Q: What does r²SCAN give for HfRu5Cu2 (space group Pma2) (remark: the magnetic order is undecided)?
A: The total magnetic moment is 0.60 μB per formula unit.

Q: What does r²SCAN give for EuFe2Si2 (space group I4/mmm)?
A: The magnetic moment is 11.26 μB per formula unit.

Task: estimate the r²SCAN result for CuAuS (space group Fddd).
Answer: net moment 0.00 μB/formula unit

Task: estimate the r²SCAN result for Zr5ReOs4 (space group C2/m).
Answer: magnetic moment 0.00 μB per formula unit